First-principles data

## AgAsO6V [C2/c]
r2SCAN results
mean-field transition temperature TMF: 165 K
θCW: -190 K
magnon band width: 94 meV
maximum spin-wave velocity: 78 km s⁻¹
min. magnon speed: 8.5 km s⁻¹

## CaMg14O16V [Pmmm]
r2SCAN results
mean-field transition temperature TMF: 176 K
θCW: -174 K
magnon band width: 31 meV
maximum spin-wave velocity: 20 km s⁻¹

## Cu2KO4Y [P4/mmm]
r2SCAN results
mean-field transition temperature TMF: 334 K
θCW: -348 K
magnon band width: 502 meV
maximum spin-wave velocity: 130 km s⁻¹

## Cl6CuFeRb2 [Fm-3m]
r²SCAN+U results
mean-field transition temperature TMF: 112 K
θCW: -336 K
magnon band width: 23 meV
maximum spin-wave velocity: 17 km s⁻¹

## nickel hydrogencyanamide (NiC2N4H2) [Pnnm]
r2SCAN results
mean-field transition temperature TMF: 67 K
θCW: 67 K
magnon band width: 28 meV

## Cs3I9Mo2 [P63/mmc]
r²SCAN+U+rVV10 results
mean-field transition temperature TMF: 113 K
θCW: -129 K

## Cr2NiRu [I4/mmm]
r2SCAN results
remark: With all its spins parallel, the crystal lies 158 meV per spin above this order in r2SCAN, which is far less than in the model. So its spins don't follow the model, and none of these values can be relied on
mean-field transition temperature TMF: 1480 K
θCW: -1220 K
magnon band width: 483 meV
maximum spin-wave velocity: 120 km s⁻¹

## F5LiTc [C2/c]
r2SCAN results
mean-field transition temperature TMF: 77 K
θCW: -77 K
magnon band width: 13 meV
maximum spin-wave velocity: 7.7 km s⁻¹

## Ba7Cl2O15Ru4 [R-3m]
r2SCAN results
mean-field transition temperature TMF: 501 K

## Te4TiY2 [C2/m]
r2SCAN results
mean-field transition temperature TMF: 130 K
θCW: -141 K

## CuTi2Te4 [Fd-3m]
r2SCAN results
mean-field transition temperature TMF: 205 K
θCW: 205 K
magnon band width: 264 meV